Simulation summary

Compound, Symmetry, Functional, Remark, Result
RhCo2NiAl4, R-3m, PET-OMat-S (machine-learned potential), -, conventional cell volume (hexagonal axes) 294.7 Å³; number of atoms in the cell 24
orthorhombic Dy2CoC4, No. 72, DFT (PBE), -, unit-cell volume (28 atoms) 362.3 Å³; volume per atom 12.94 Å³
rhombohedral CoTaN2, No. 166, DFT (r2SCAN), -, volume of the unit cell (hexagonal axes) 148.7 Å³; number of formula units Z 3; volume per atom 12.39 Å³
tetragonal Pb2ZnSSe2, No. 119, MACE-MPA-0 (machine-learned potential), -, cell volume V 392.9 Å³; number of formula units Z 2
monoclinic Ag2MgSn3Se4S4, No. 12, DFT (r2SCAN), -, volume of the unit cell (Z = 2) 665.3 Å³; volume per atom 23.76 Å³
tetragonal LuYGa2O6, No. 123, DFT (PBE), -, unit cell volume 111.0 Å³; number of formula units Z 1
Sr3CaAu2P2, Cm, PET-OMat-S (machine-learned potential), -, volume of the unit cell 497.6 Å³; number of formula units Z 2; volume per atom 31.10 Å³
La5YIr3, Cm, DFT (r2SCAN), -, unit-cell volume 556.6 Å³; number of atoms in the cell 18
tetragonal ZnAl2GeN4, No. 121, DFT (r2SCAN), -, volume of the unit cell (16 atoms) 174.1 Å³; volume per atom 10.88 Å³
rhombohedral VCrCl6, No. 146, rev-vdW-DF2, -, "unit cell volume (hexagonal axes, Z = 3) 529.9 Å³; volume per atom 22.08 Å³"
monoclinic Lu2TaNbO8, No. 3, DFT (PBE), doubtful, unit-cell volume 151.5 Å³; number of atoms in the cell 12; volume per atom 12.62 Å³
hexagonal SrAg3Ga2, No. 191, DFT (PBEsol), -, volume of the conventional unit cell 121.4 Å³; number of formula units Z 1; volume per atom 20.24 Å³
trigonal FrK2H3, No. 164, r2SCAN+rVV10, -, conventional cell volume (Z = 1) 153.2 Å³
cubic CsNa2As, No. 225, hybrid DFT (HSE06), -, volume of the conventional unit cell 460.7 Å³; number of atoms in the cell 16
hexagonal molybdenum monophosphide, -, DFT (PBE), -, unit cell volume 29.24 Å³; number of atoms in the cell 2
wulfenite (lead(II) molybdate), No. 88, PET-OMat-S (machine-learned potential), -, volume of the unit cell (Z = 4) 372.3 Å³; volume per atom 15.51 Å³